Computed values

1. 6R-CaGe2 (R-3m): HSE06+SOC intrinsic thermopower at 300 K -41 μV K⁻¹, intrinsic thermopower at 600 K -63 μV K⁻¹, intrinsic thermopower at 900 K -74 μV K⁻¹